Simulation summary

r2SCAN+rVV10 run on CuSbP2Te6 (R-3) finished: modulus of rigidity (G) = 13 GPa, modulus of elasticity in tension = 32 GPa
r2SCAN meta-GGA run on Au4 Ga2 Mg2 Sr3 (P-3m1, No. 164) finished: density of electronic states at εF = 0.54 per eV per atom
r2SCAN meta-GGA run on Lu2O2(O2) (C2/m), self-trapped hole finished: stabilisation energy of the self-trapped state = 0.62 eV, energy level above the valence band maximum = 1.74 eV, strain energy of the distorted lattice = 1.12 eV, hopping energy barrier E_hop = 0.23 eV
r2SCAN meta-GGA run on Ag1 In1 Mg1 Zr1 (Pmmm, No. 47) finished: C_abs/V of a small sphere in water (400–700 nm) = 17 μm²/μm³, C_abs/V of a small sphere in water (700–1350 nm) = 7.7 μm²/μm³